| Formula | Symmetry | Theory | Maximum distance from W to its first-shell neighbors [Å] |
|---|---|---|---|
| ordered W₀.₇₅Mo₀.₂₅Ta₂ | Immm | r2SCAN | 2.840 |